Computed values

- FeCoNi3 (I4mm): r2SCAN+rVV10 unit cell volume 107.2 Å³, number of atoms in the cell 10, volume per atom 10.72 Å³